DFT results

r2SCAN+rVV10 gives K2SiS3 (P-1, triclinic) a formation energy of -1.31 eV per atom.
r2SCAN+U gives CaMnB2O5 (P2_1/c, monoclinic) an elastic constant (C46) of 1.3 GPa.
r²SCAN predicts that Ca2AgGa (Fm-3m, cubic) has a reflectance (450 nm) of 51 %, a reflectance (550 nm) of 40 %, a reflectance (633 nm) of 44 % and a reflectance (650 nm) of 49 %.
SevenNet-l3i5 (machine-learned potential) predicts that NbVN2 (Imm2, orthorhombic) (+2.4% axial strain along [001] at fixed cross-section) has an energy relative to the unstrained cell of 6.531 meV/atom and a uniaxial stress, positive in tension of 8.529 GPa.
r2SCAN+U predicts that Na3PuBr7 (Cm, monoclinic) has a largest spin moment within a sphere of 4.03 μB.
r²SCAN gives SrCaCoN2 (C2/m, monoclinic) (evaluated at temperature T = 300 K) a median free path (heat carriers) of 33 nm, a median speed (heat carriers) of 2.8 km/s and a median lifetime (heat carriers) of 9.5 ps.
r²SCAN gives ScPtIn5 (P4/mmm) a mean Bader basin volume (Sc) of 13.2 Å³, a mean Bader basin volume (Pt) of 24.7 Å³ and a mean Bader basin volume (In) of 23.7 Å³.
r²SCAN gives LiC2O2 (C2/m, monoclinic) a field gradient Vzz (Li) of -0.033 ×10²¹ V/m², a field gradient's asymmetry (Li) of 0.16, a quadrupole coupling size (Li) of 0.032 MHz and a highest NQR line (Li) of 0.016 MHz.
r²SCAN gives Sc5CoRu4 (P4/mmm) a magnetic moment of 0.04 μB per atom.
r2SCAN+rVV10 predicts that SrAg2GeTe4 (I222, orthorhombic) has a nearest neighbours (Ge–Te) of 2.60 Å, a nearest neighbours (Ag–Te) of 2.74 Å and a nearest neighbours (Sr–Te) of 3.49 Å.
r2SCAN+rVV10 gives Pb3O2I2 (Pnma, orthorhombic) a bulk modulus of 25 GPa.
r²SCAN predicts that La2Ir2In (C2/c, monoclinic) has an interband ε2 (0.5 eV) of 59, an interband ε2 (0.75 eV) of 36, an interband ε2 (1 eV) of 31, an interband ε2 (1.25 eV) of 28, an interband ε2 (1.5 eV) of 25 and an interband ε2 (2 eV) of 18.
r²SCAN gives Sr8MgAg2 (C2/m, monoclinic) (remark: elastically unstable) an elastic constant (C11) of 28.5 GPa, an elastic constant (C12) of 12.8 GPa, an elastic constant (C13) of 12.5 GPa, an elastic constant (C22) of 30.6 GPa, an elastic constant (C23) of 7.1 GPa and an elastic constant (C33) of 28.3 GPa.
r²SCAN predicts that La4YIn (P2_1/m, monoclinic) has a cohesive energy of 3.91 eV/atom and a density of 6.28 g/cm³.
r²SCAN predicts that Na6CoS4 (P63mc) (at 300 K) has a lattice thermal conductivity within one 100 nm grain (a) of 1.3 W/(m K), a lattice thermal conductivity within one 100 nm grain (b) of 1.3 W/(m K) and a lattice thermal conductivity within one 100 nm grain (c) of 1.5 W/(m K).
HSE predicts that GeSi2As4 (I-42m) has a calculated band gap of 0.56 eV.
HSE gives Hg3Zn2S5 (R3m, rhombohedral) (+2% biaxial strain parallel to (11-20), zero out-of-plane strain) a calculated band gap of 0.89 eV.
HSE gives Cd2TeS (P-4m2, tetragonal) a calculated band gap of 1.35 eV.
SevenNet-0 (machine-learned potential) predicts that Pt2Ni2CoRu3 (I4mm, tetragonal) (remark: without LO-TO splitting) has a highest zone-center phonon of 245 cm⁻¹.
r2SCAN+rVV10 with HSE06 band edges predicts that As vacancy in In4AsP3 (P-43m) (remark: further charges may be stable) has a zero phonon line (hole capture at charge -1) of 0.73 eV, a relaxation energy (hole capture at charge -1) of 0.26 eV, a mean phonon energy (hole capture at charge -1) of 16 meV, a lower bound on the Huang Rhys factor (hole capture at charge -1) of 16.1, a classical barrier to nonradiative capture (hole capture at charge -1) of 0.21 eV and an emission peak if radiative (hole capture at charge -1) of 0.47 eV.
r²SCAN gives SrLaIr2Ge4 (Amm2, orthorhombic) an interband ε2 (3 eV) of 8.7 and an interband ε2 (5 eV) of 7.7.
HSE predicts that LaIr2B2N (I4/mmm, tetragonal) (+1.6% axial strain along [001] at fixed cross-section) has a lowest optical phonon at the zone centre (negative if imaginary) of 99.56 cm⁻¹.
r2SCAN+rVV10 predicts that AgCuCdSnSe4 (I-4, tetragonal) (evaluated at temperature T = 300 K) has a frequency below which heat is carried in 100 nm grains (50%) of 29 cm-1 and a frequency below which heat is carried in 100 nm grains (90%) of 91 cm-1.
r²SCAN predicts that LiYO2 (Pnma, orthorhombic) has a hole mass (along a) of 2.9 m_e, a hole mass (along b) of 3.9 m_e and a hole mass (along c) of 5.1 m_e.